DFT results

When WO(PO4) [Pna21] is calculated with r2SCAN+U shifted to the HSE06 gap, the calculated onset–gap separation (E_onset − E_gap) is 1.08 eV, the direct absorption edge (α = 10 μm⁻¹) is 2.01 eV, the 589 nm absorption coefficient due to k-conserving transitions is 32 per μm and the η_max of an ideal 0.5 μm thick solar cell (direct transitions only) is 10.9 %.